Task: estimate the DFT (r2SCAN) result for TaMnCo4 (F-43m).
Answer: total spin moment per formula unit 9.3 μB

Task: estimate the DFT (r2SCAN) result for the iron cobalt silicide Fe2Co2Si (R-3m).
Answer: total spin moment per formula unit 8.28 μB